r2SCANh predicts that Mg12O48SeW11 (space group C2) has a calculated band gap with SOC of 4.08 eV, a crystallographic density D_x of 6.78 g/cc and a formation energy ΔE_cp relative to the most competing phases of 18 meV atom⁻¹.